| crystal | symmetry | method | harmonic heat capacity at 298 K by a learned potential [J/(mol K)] | experiment |
|---|---|---|---|---|
| chalcopyrite lithium gallium ditelluride (LiGaTe2) | - | a learned potential, harmonic, at constant volume, without any electrons' part, on a structure that the potential relaxed and DFT didn't | 92.4 | - |
| LuCo2Si2 | I4/mmm | a learned potential, harmonic, at constant volume, without any electrons' part, on a structure that the potential relaxed and DFT didn't | 107.5 | - |
| Al2Te2S | Cc | PET-MAD, harmonic, at constant volume, on a structure that the potential relaxed and DFT didn't | 112.0 | - |
| SrGa2Sn3 | Pmc2_1 | PET-MAD, harmonic, at constant volume, on a structure that the potential relaxed and DFT didn't | 144.6 | - |
| In2SnO5 | P-1 | PET-MAD, harmonic, at constant volume, on a structure that the potential relaxed and DFT didn't | 155.2 | - |
| Cu6InP3 | Pmm2 | PET-MAD, harmonic, at constant volume, on a structure that the potential relaxed and DFT didn't | 231 | - |
| Hf2C | P-3m1 | a learned potential, harmonic, at constant volume, without any electrons' part, on a structure that the potential relaxed and DFT didn't | 61.8 | - |
| Rb2Ba(CO3)2 | R-3m | a learned potential, harmonic, at constant volume, without any electrons' part, on a structure that the potential relaxed and DFT didn't | 190 | - |
| La6VN | P2_1/m | PET-OMat, harmonic, at constant volume, on a structure that the potential relaxed and DFT didn't | 186.4 | - |
| Lu2SiI2 | R-3m | a learned potential, harmonic, at constant volume, on a structure that the potential relaxed and DFT didn't | 119.0 | - |
| SrRh2Ge4 | P6_3/mmc | PET-MAD, harmonic, at constant volume, on a structure that the potential relaxed and DFT didn't | 167.3 | - |
| Y3Pd2 | R-3 | a learned potential, harmonic, at constant volume, on a structure that the potential relaxed and DFT didn't | 121.5 | - |
| Fe2O3 (diiron trioxide) | C2/m | a learned potential, harmonic, at constant volume, without any electrons' part, on a structure that the potential relaxed and DFT didn't | 94.5 | Fe2O3 (haematite, R-3c): heat capacity = 103.85 J/(mol K) (298 K) |
| GaSi3 | P-3 | PET-MAD, harmonic, at constant volume, on a structure that the potential relaxed and DFT didn't | 83.6 | - |
| CdBe2O3 | Pca2_1 | PET-MAD, harmonic, at constant volume, on a structure that the potential relaxed and DFT didn't | 96.0 | - |
| Li2Lu2Y4N7 | R-3m | a learned potential, harmonic, at constant volume, without any electrons' part, on a structure that the potential relaxed and DFT didn't | 302 | - |